Simulation summary

AlVW in P3m1, No. 156, (11-20) face, t_film = 4.3 Å; PBEsol+DMFT; Sommerfeld parameter γ 7.320 mJ/(mol K²)
MoMnAs in P42/mmc; PBEsol+DMFT; Sommerfeld parameter γ 5.286 mJ/(mol K²)
In3Mg3Ni2Ru in P-62m, No. 189; PBEsol+DMFT; Sommerfeld parameter γ 14.175 mJ/(mol K²)
CaN3Ru in Cmcm, No. 63; PBEsol+DMFT; Sommerfeld parameter γ 5.860 mJ/(mol K²)
GaRh3 in I4/mmm, No. 139; PBEsol+DMFT; Sommerfeld parameter γ 7.168 mJ/(mol K²)
BaVCoP2 in I-4m2, on the lattice of SrVCoP2; PBEsol+DMFT; Sommerfeld parameter γ 17.935 mJ/(mol K²)
NbV3 in P4/mmm, No. 123, lattice parameters set to V3W values; PBEsol+DMFT; Sommerfeld parameter γ 21.348 mJ/(mol K²); vs measured: unstrained Nb0.25V0.75 (alloy, Im-3m): Sommerfeld coefficient 8.8 mJ/(mol K²)
HfMoN6Zr4 in C2/m, No. 12; PBEsol+DMFT; Sommerfeld parameter γ 11.39 mJ/(mol K²)